Simulation summary

Within r²SCAN, PbTi2O5 (Pmmn, no. 59) is found to have a Frohlich mass (hole) of 1.6 m_e and a Frohlich mass (electron) of 2.2 m_e.